formula & space group & system & theory & remark & result \\
\hline
indium tin telluride (In2SnTe4) & I-4 & electrons & r2SCAN+SOC & The undoped crystal's own electrons and holes change the coefficient by 10 μV/K or more up to 10¹⁸ per cm³ at 600 K and up to 10¹⁹ at 900 K, and the second set's often at heavier doping and lower temperature too. Those values hang on the gap, and on giving electrons and holes the same relaxation time. r2SCAN usually makes a gap too narrow. HSE06 gives these bands a gap of 0.66 eV & peak thermoelectric power factor per relaxation time at 300 K 15 ×10¹⁰ W/(m K² s); peak thermoelectric power factor per relaxation time at 600 K 32 ×10¹⁰ W/(m K² s); peak thermoelectric power factor per relaxation time at 900 K 45 ×10¹⁰ W/(m K² s) \\
CsC2N5 & C2/c & holes & r2SCAN+SOC & The holes are so heavy that they may hop rather than move in bands, which the calculation assumes & peak thermoelectric power factor per relaxation time at 300 K 8.1 ×10¹⁰ W/(m K² s); peak thermoelectric power factor per relaxation time at 600 K 9.2 ×10¹⁰ W/(m K² s); peak thermoelectric power factor per relaxation time at 900 K 9.2 ×10¹⁰ W/(m K² s) \\
Y2Cu2O2TeSe & P4mm & electrons & HSE06+SOC & - & (PF/τ)_max (300 K, abs(S) ≥ 100 μV/K) 2.4 ×10¹⁰ W/(m K² s); (PF/τ)_max (600 K, abs(S) ≥ 100 μV/K) 24 ×10¹⁰ W/(m K² s) \\
GeSbS & Pnna & holes & r2SCAN+SOC & - & peak thermoelectric power factor per relaxation time at 300 K 15 ×10¹⁰ W/(m K² s); peak thermoelectric power factor per relaxation time at 600 K 24 ×10¹⁰ W/(m K² s); peak thermoelectric power factor per relaxation time at 900 K 28 ×10¹⁰ W/(m K² s) \\
Ag2Ga2TeSe3 & C2 & holes & r2SCAN+SOC & The undoped crystal's own electrons and holes change the coefficient by 10 μV/K or more up to 10¹⁸ per cm³ at 900 K, and the second set's often at heavier doping and lower temperature too. Those values hang on the gap, and on giving electrons and holes the same relaxation time. r2SCAN usually makes a gap too narrow. HSE06 gives these bands a gap of 1.29 eV & (PF/τ)_max (300 K, abs(S) ≥ 100 μV/K) 5.9 ×10¹⁰ W/(m K² s) \\
strontium gallium nitride (Sr3Ga2N4) & Pnna & holes & HSE06+SOC & - & peak thermoelectric power factor per relaxation time at 300 K 15 ×10¹⁰ W/(m K² s); peak thermoelectric power factor per relaxation time at 600 K 18 ×10¹⁰ W/(m K² s); peak thermoelectric power factor per relaxation time at 900 K 19 ×10¹⁰ W/(m K² s) \\
lanthanum magnesium oxide (La2MgO4) & I4/mmm & holes & r2SCAN+SOC & - & peak thermoelectric power factor per relaxation time at 300 K 15 ×10¹⁰ W/(m K² s); peak thermoelectric power factor per relaxation time at 600 K 32 ×10¹⁰ W/(m K² s); peak thermoelectric power factor per relaxation time at 900 K 50 ×10¹⁰ W/(m K² s) \\
RbSb4F13 & I4/m & electrons & r2SCAN+SOC & - & peak thermoelectric power factor per relaxation time at 300 K 9.7 ×10¹⁰ W/(m K² s); peak thermoelectric power factor per relaxation time at 600 K 16 ×10¹⁰ W/(m K² s); peak thermoelectric power factor per relaxation time at 900 K 21 ×10¹⁰ W/(m K² s) \\
bismuth tin selenide (Bi2Sn2Se5) & P-3m1 & electrons & r2SCAN+SOC & The undoped crystal's own electrons and holes change the coefficient by 10 μV/K or more up to 10¹⁹ per cm³ at 300 K, up to 10²⁰ at 600 K and up to 10²⁰ at 900 K, and the second set's often at heavier doping and lower temperature too. Those values, of which some even have their sign reversed, hang on the gap, and on giving electrons and holes the same relaxation time. r2SCAN usually makes a gap too narrow. HSE06 gives these bands a gap of 0.14 eV & peak thermoelectric power factor per relaxation time at 300 K 2.6 ×10¹⁰ W/(m K² s); peak thermoelectric power factor per relaxation time at 600 K 8.2 ×10¹⁰ W/(m K² s); peak thermoelectric power factor per relaxation time at 900 K 23 ×10¹⁰ W/(m K² s) \\
indium oxychloride & Pmmn & holes & HSE06+SOC & - & peak thermoelectric power factor per relaxation time at 300 K 33 ×10¹⁰ W/(m K² s); peak thermoelectric power factor per relaxation time at 600 K 55 ×10¹⁰ W/(m K² s); peak thermoelectric power factor per relaxation time at 900 K 64 ×10¹⁰ W/(m K² s) \\
layered perovskite potassium tetrafluorozincate & - & electrons & r2SCAN+SOC & - & peak thermoelectric power factor per relaxation time at 300 K 3.0 ×10¹⁰ W/(m K² s); peak thermoelectric power factor per relaxation time at 600 K 8.5 ×10¹⁰ W/(m K² s); peak thermoelectric power factor per relaxation time at 900 K 15 ×10¹⁰ W/(m K² s) \\
AgGeNbO5 & C2/c & electrons & r2SCAN+SOC & - & (PF/τ)_max (300 K, abs(S) ≥ 100 μV/K) 8.5 ×10¹⁰ W/(m K² s) \\
magnesium platinum fluoride (MgPtF6) & R-3 & holes & r2SCAN+SOC & The holes are so heavy that they may hop rather than move in bands, which the calculation assumes & peak thermoelectric power factor per relaxation time at 300 K 7.2 ×10¹⁰ W/(m K² s); peak thermoelectric power factor per relaxation time at 600 K 4.9 ×10¹⁰ W/(m K² s); peak thermoelectric power factor per relaxation time at 900 K 3.6 ×10¹⁰ W/(m K² s) \\
copper gallium aluminum telluride (Cu2GaAlTe4) & I-4 & electrons & HSE06+SOC & - & (PF/τ)_max (300 K, abs(S) ≥ 100 μV/K) 6.2 ×10¹⁰ W/(m K² s) \\
lanthanum magnesium tantalum nitride (LaMg2TaN4) & Pmn21 & electrons & r2SCAN+SOC & - & (PF/τ)_max (900 K, abs(S) ≥ 100 μV/K) 15 ×10¹⁰ W/(m K² s) \\
Ag2CdGeTe4 & I-4 & electrons & HSE06+SOC & - & peak thermoelectric power factor per relaxation time at 300 K 4.3 ×10¹⁰ W/(m K² s); peak thermoelectric power factor per relaxation time at 600 K 13 ×10¹⁰ W/(m K² s); peak thermoelectric power factor per relaxation time at 900 K 23 ×10¹⁰ W/(m K² s) \\
bismuth magnesium aluminum oxide (BiMg2AlO6) & R3 & holes & HSE06+SOC & - & peak thermoelectric power factor per relaxation time at 300 K 22 ×10¹⁰ W/(m K² s); peak thermoelectric power factor per relaxation time at 600 K 40 ×10¹⁰ W/(m K² s); peak thermoelectric power factor per relaxation time at 900 K 44 ×10¹⁰ W/(m K² s) \\
Ca4P2Te & I-42d & electrons & r2SCAN+SOC & - & peak thermoelectric power factor per relaxation time at 300 K 26 ×10¹⁰ W/(m K² s); peak thermoelectric power factor per relaxation time at 600 K 48 ×10¹⁰ W/(m K² s); peak thermoelectric power factor per relaxation time at 900 K 56 ×10¹⁰ W/(m K² s) \\
lithium gallium tungsten oxide (LiGaW2O8) & P2/c & holes & r2SCAN+SOC & The holes are so heavy that they may hop rather than move in bands, which the calculation assumes & peak thermoelectric power factor per relaxation time at 300 K 17 ×10¹⁰ W/(m K² s); peak thermoelectric power factor per relaxation time at 900 K 19 ×10¹⁰ W/(m K² s) \\
VBO4 & I-4 & holes & HSE06+SOC & - & peak thermoelectric power factor per relaxation time at 300 K 28 ×10¹⁰ W/(m K² s); peak thermoelectric power factor per relaxation time at 600 K 50 ×10¹⁰ W/(m K² s); peak thermoelectric power factor per relaxation time at 900 K 59 ×10¹⁰ W/(m K² s) \\
RhAsS4 & C2/m & holes & r2SCAN+SOC & The undoped crystal's own electrons and holes change the coefficient by 10 μV/K or more up to 10¹⁹ per cm³ at 900 K, and the second set's often at heavier doping and lower temperature too. Those values hang on the gap, and on giving electrons and holes the same relaxation time. r2SCAN usually makes a gap too narrow. HSE06 gives these bands a gap of 1.41 eV & peak thermoelectric power factor per relaxation time at 300 K 37 ×10¹⁰ W/(m K² s); peak thermoelectric power factor per relaxation time at 600 K 65 ×10¹⁰ W/(m K² s); peak thermoelectric power factor per relaxation time at 900 K 79 ×10¹⁰ W/(m K² s) \\
Ho2O2S & P-3m1 & holes & r2SCAN+SOC & - & (PF/τ)_max (300 K, abs(S) ≥ 100 μV/K) 11 ×10¹⁰ W/(m K² s) \\
BiTeS & C2/m & holes & r2SCAN+SOC & The undoped crystal's own electrons and holes change the coefficient by 10 μV/K or more up to 10²⁰ per cm³ at 300 K, up to 10²⁰ at 600 K and up to 10²¹ at 900 K, and the second set's often at heavier doping and lower temperature too. Those values, of which some even have their sign reversed, hang on the overlap, and on giving electrons and holes the same relaxation time. r2SCAN can close a real gap. HSE06 gives these bands no gap & peak thermoelectric power factor per relaxation time at 300 K 2.0 ×10¹⁰ W/(m K² s); peak thermoelectric power factor per relaxation time at 600 K 4.8 ×10¹⁰ W/(m K² s); peak thermoelectric power factor per relaxation time at 900 K 5.3 ×10¹⁰ W/(m K² s) \\
Li2In2GeS6 & Cc & electrons & HSE06+SOC & - & peak thermoelectric power factor per relaxation time at 300 K 2.7 ×10¹⁰ W/(m K² s); peak thermoelectric power factor per relaxation time at 600 K 7.5 ×10¹⁰ W/(m K² s); peak thermoelectric power factor per relaxation time at 900 K 13 ×10¹⁰ W/(m K² s) \\
BaZn(SeO4)2 & R-3 & holes & r2SCAN+SOC & The holes are so heavy that they may hop rather than move in bands, which the calculation assumes & peak thermoelectric power factor per relaxation time at 300 K 22 ×10¹⁰ W/(m K² s); peak thermoelectric power factor per relaxation time at 600 K 23 ×10¹⁰ W/(m K² s); peak thermoelectric power factor per relaxation time at 900 K 22 ×10¹⁰ W/(m K² s) \\
zinc beryllium sulfide (ZnBeS2) & Pmn21 & holes & HSE06+SOC & - & peak thermoelectric power factor per relaxation time at 300 K 9.2 ×10¹⁰ W/(m K² s); peak thermoelectric power factor per relaxation time at 600 K 19 ×10¹⁰ W/(m K² s); peak thermoelectric power factor per relaxation time at 900 K 42 ×10¹⁰ W/(m K² s) \\
barium bismuth oxide (Ba4Bi2O) & I4mm & holes & HSE06+SOC & - & peak thermoelectric power factor per relaxation time at 300 K 3.5 ×10¹⁰ W/(m K² s); peak thermoelectric power factor per relaxation time at 600 K 7.9 ×10¹⁰ W/(m K² s); peak thermoelectric power factor per relaxation time at 900 K 12 ×10¹⁰ W/(m K² s) \\
scandium carbonate & I213 & holes & r2SCAN+SOC & The holes are so heavy that they may hop rather than move in bands, which the calculation assumes & peak thermoelectric power factor per relaxation time at 300 K 6.1 ×10¹⁰ W/(m K² s); peak thermoelectric power factor per relaxation time at 600 K 5.2 ×10¹⁰ W/(m K² s); peak thermoelectric power factor per relaxation time at 900 K 4.6 ×10¹⁰ W/(m K² s) \\
Ag3VSe2S2 & Cmm2 & electrons & r2SCAN+SOC & The undoped crystal's own electrons and holes change the coefficient by 10 μV/K or more up to 10¹⁸ per cm³ at 600 K and up to 10²⁰ at 900 K, and the second set's often at heavier doping and lower temperature too. Those values, of which some even have their sign reversed, hang on the gap, and on giving electrons and holes the same relaxation time. r2SCAN usually makes a gap too narrow. HSE06 gives these bands a gap of 1.57 eV; The electrons are so heavy that they may hop rather than move in bands, which the calculation assumes & peak thermoelectric power factor per relaxation time at 300 K 26 ×10¹⁰ W/(m K² s); peak thermoelectric power factor per relaxation time at 600 K 29 ×10¹⁰ W/(m K² s); peak thermoelectric power factor per relaxation time at 900 K 26 ×10¹⁰ W/(m K² s) \\
double perovskite Sr2NdTaO6 & - & electrons & r2SCAN+SOC & - & (PF/τ)_max (300 K, abs(S) ≥ 100 μV/K) 12 ×10¹⁰ W/(m K² s) \\
In2Se2S & I41md & electrons & r2SCAN+SOC & - & peak thermoelectric power factor per relaxation time at 300 K 2.0 ×10¹⁰ W/(m K² s); peak thermoelectric power factor per relaxation time at 600 K 5.3 ×10¹⁰ W/(m K² s); peak thermoelectric power factor per relaxation time at 900 K 9.3 ×10¹⁰ W/(m K² s) \\
SrGaGeH & P3m1 & holes & r2SCAN+SOC & The undoped crystal's own electrons and holes change the coefficient by 10 μV/K or more up to 10¹⁸ per cm³ at 900 K, and the second set's often at heavier doping and lower temperature too. Those values hang on the gap, and on giving electrons and holes the same relaxation time. r2SCAN usually makes a gap too narrow. HSE06 gives these bands a gap of 0.97 eV & (PF/τ)_max (300 K, abs(S) ≥ 100 μV/K) 4.7 ×10¹⁰ W/(m K² s); (PF/τ)_max (600 K, abs(S) ≥ 100 μV/K) 22 ×10¹⁰ W/(m K² s); (PF/τ)_max (900 K, abs(S) ≥ 100 μV/K) 46 ×10¹⁰ W/(m K² s) \\